Computed values

Compound; Symmetry; Method; Result
ZrTa3N4; No. 221; r2SCAN; "volume of the unit cell 87.52 Å³; number of atoms in the cell 8"
Nb3ZrSi2Sn2; No. 187; PET-OMat-S (machine-learned potential); "conventional cell volume 321.3 Å³; number of atoms in the cell 16"
SmN; No. 225; r2SCAN; conventional cell volume (8 atoms) 129.8 Å³
Ca2ZnGe3; No. 191; r2SCAN; "cell volume V (12 atoms) 265.3 Å³; volume per atom 22.11 Å³"
RbCr5Se8; No. 12; r2SCAN; "cell volume 618.0 Å³; number of formula units Z 2"
CoMn2F6; P2/m; r2SCAN+U; "volume of the unit cell 226.1 Å³; number of atoms in the cell 18"
EuCuSF; P4/nmm; HSE06; "volume of the conventional unit cell 135.1 Å³; number of formula units Z 2; volume per atom 16.89 Å³"
ScSiTe3; P-31m; r2SCAN+rVV10; "unit cell volume 307.0 Å³; number of formula units Z 2"
LiMg15Al2Te18; No. 2; r2SCAN; unit cell volume (Z = 2) 2431 Å³
K4Nb2S11; Pca21; r2SCAN0; volume of the conventional unit cell (Z = 4) 1790 Å³
LuH2Br; No. 166; r2SCAN+D4+SOC; "cell volume (hexagonal axes) 350.3 Å³; number of formula units Z 6; volume per atom 14.60 Å³"
Sc2GaN3; No. 12; HSE06; volume of the unit cell (24 atoms) 256.6 Å³
Mn3Rh4Bi; No. 166; PBE; "cell volume V (hexagonal axes, 24 atoms) 370.6 Å³; volume per atom 15.44 Å³"
LiLaGeSe4; P21/m; PBEsol; "conventional cell volume 356.3 Å³; number of atoms in the cell 14; volume per atom 25.45 Å³"
SnGeSi6; No. 8; LDA; "unit cell volume 339.1 Å³; number of atoms in the cell 16; volume per atom 21.20 Å³"
Ba2PdPtH8; C2/m; r2SCAN; volume of the unit cell (24 atoms) 342.8 Å³
Ni4Si3As; No. 6; r2SCAN; volume of the unit cell (8 atoms) 99.52 Å³
Mg2VRh5B2; No. 127; r2SCAN; "volume of the conventional unit cell 254.0 Å³; number of atoms in the cell 20"
CaMgIn; No. 189; r2SCAN; volume of the unit cell (Z = 3) 242.1 Å³
Co4Cu3Ag3Al4; No. 2; PBEsol; cell volume (Z = 1) 179.5 Å³
L12 Mn3Ge; Pm-3m; r2SCAN; unit cell volume (Z = 1) 55.28 Å³
Ca6HfS8; No. 225; PBEsol; unit cell volume (60 atoms) 1396 Å³
MgPb2SSe2; P-3m1; PBEsol; volume of the conventional unit cell (6 atoms) 148.9 Å³
HgGaSbS; No. 160; PBEsol+D3(BJ); cell volume (hexagonal axes, Z = 3) 312.7 Å³